First-principles data

Mg4Pd3Ga (space group P4/mmm) / r2SCAN meta-GGA / distance to the convex hull 44 meV atom⁻¹ / crystal binding energy relative to isolated atoms 3.34 eV per atom / density of states at the Fermi energy 0.31 per eV per atom / bare electronic specific heat coefficient γ 5.92 mJ/(mol K²) / density 6.19 g/cm3